Compound; Space group; Method; Calculated band gap [eV]
Rb2Fe2O9As2; No. 62; HSE06 hybrid DFT; 3.0
C9H9N3O5; No. 2; HSE06 hybrid DFT; 3.2